Formula; Space group; Functional; Result
Ca3Pa2PuP6; C2/m; r²SCAN; "6d-projected electron count per Pa site in the occupied bands 3.0; 5f-projected electron count per Pa site in the occupied bands 1.6; normalized first moment of the occupied Pa 5f projected density of states about EF -1.85 eV; 6d-projected electron count per Pu site in the occupied bands 2.3; 5f-projected electron count per Pu site in the occupied bands 5.3; normalized first moment of the occupied Pu 5f projected density of states about EF -1.23 eV"
Ba8SrCa3W4O24; P-1; r²SCAN; formation energy per atom -3.05 eV per atom